{"compound": "Sc6Mg2O", "space_group": "Fm-3m", "method": "r²SCAN", "atomic volume [Å³ per atom]": 21}
{"compound": "CoNb2O6", "space_group": "P42/mnm", "method": "HSE06", "size of the largest magnetic moment inside any cobalt atomic sphere [μ_B]": 2.63}
{"compound": "As4Cd2GeSn", "space_group": "I-4", "system": "conduction electrons", "method": "r2SCAN + SOC", "remark": "The undoped crystal's own electrons and holes change the coefficient by 10 μV/K or more up to 10¹⁸ per cm³ at 600 K and up to 10¹⁸ at 900 K, and the second set's often at heavier doping and lower temperature too. Those values hang on the gap, and on giving electrons and holes the same relaxation time. r2SCAN usually makes a gap too narrow. HSE06 gives these bands a gap of 0.39 eV", "Seebeck coefficient S at T = 900 K and doping concentration 1e+18 cm⁻³ [μV/K]": -75, "Seebeck coefficient S at T = 900 K and doping concentration 1e+19 cm⁻³ [μV/K]": -94}
{"compound": "As2CuReV2", "space_group": "Imma", "method": "HSEsol", "computed VBM–CBM gap [eV]": 0.0}
{"compound": "AsC2SnV4", "space_group": "P-6m2", "method": "r²SCAN", "CIE L*": 76, "a* coordinate in CIELAB color space": 0.00, "b* value": 5, "CIELAB chroma": 5}
{"compound": "lepidocrocite-type HO2V", "space_group": "Cmc21", "method": "r2SCAN+rVV10", "formation energy [eV/atom]": -2.1}
{"compound": "As2BaFe4P2Sr", "space_group": "Amm2", "method": "LDA", "remark": "doubtful: it includes the strain energy of another functional's geometry", "formation energy [eV/atom]": -0.8}
{"compound": "O7P2Ti", "space_group": "Pa-3", "method": "HSE06", "computed E_g^dir [eV]": 4.62, "computed energy gap including spin-orbit interaction [eV]": 4.56}
{"compound": "Cs4HfO4", "space_group": "C2/m", "method": "r²SCAN", "remark": "doubtful", "harmonic average of the effective mass of holes over crystal directions [m_0]": 4.801}
{"compound": "CoIrRuV", "space_group": "Pmmm", "method": "r²SCAN", "volume-normalised absorption cross-section of a small spherical particle in water over 400–700 nm [μm²/μm³]": 6.7, "volume-normalised absorption cross-section of a small spherical particle in water over 700–1350 nm [μm²/μm³]": 2.3}
{"compound": "Fe2Pt3Ti", "space_group": "Pmmm", "method": "r²SCAN", "principal EFG component V_zz at the Ti site [×10²¹ V/m²]": -0.77, "EFG asymmetry parameter η at the Ti site": 0.05, "magnitude of the Ti quadrupole coupling constant [MHz]": 4.62, "highest-frequency Ti NQR line [MHz]": 0.989, "principal EFG component V_zz at the Fe site [×10²¹ V/m²]": 3.59, "EFG asymmetry parameter η at the Fe site": 0.73}
{"compound": "Cs2CuBr3", "space_group": "C2/c", "method": "r2SCAN+rVV10", "electron effective mass along b [m_0]": 0.34, "electron effective mass at 5° from [101] [m_0]": 0.36, "electron effective mass at 5° from [10−1] [m_0]": 0.42}
{"compound": "BaGeMgS4", "space_group": "P21/m", "method": "r2SCAN+rVV10", "VBM-referenced center of mass of the occupied S 3p partial DOS [eV]": -2.42}
{"compound": "Sc5TeZn2", "space_group": "I4/mcm", "method": "r²SCAN", "plasma energy [eV]": 1.85, "√⟨v_F²⟩ [×10⁵ m/s]": 2.21, "bulk resistivity × electron mean free path [×10⁻¹⁶ Ω m²]": 35.0, "minimum plasma frequency [eV]": 1.53, "ω_p,max [eV]": 2.37, "resistivity scaling figure of merit ρλ for the best axis [×10⁻¹⁶ Ω m²]": 23.0}
{"compound": "AlBiNaSb3", "space_group": "Pnma", "system": "temperature: 600, bands: hse06, carriers: holes, doping: 19", "method": "strained cells' levels (r2SCAN, without spin-orbit coupling)", "hole deformation potential [eV]": 2.5}
{"compound": "Ba2F5O8Si2Y3", "space_group": "Pba2", "method": "r²SCAN", "elastic tensor component C11 [GPa]": 171, "elastic tensor component C12 [GPa]": 74.2, "elastic tensor component C13 [GPa]": 65.9, "elastic tensor component C22 [GPa]": 190, "elastic tensor component C23 [GPa]": 72.6, "elastic tensor component C33 [GPa]": 116}